Simulation summary

* Cr2NbMoN4 (space group P3m1): MACE-MPA-0 (machine-learned potential) unit cell volume (Z = 1) 76.02 Å³
* TaVFe (space group Imma): PET-OMat-S (machine-learned potential) unit cell volume (12 atoms) 167.3 Å³
* Be3Te2S (space group Cc): DFT-PBEsol unit cell volume (24 atoms) 459.9 Å³, volume per atom 19.16 Å³
* Mg2Pd8As (space group Immm): DFT (r2SCAN) cell volume (22 atoms) 343.9 Å³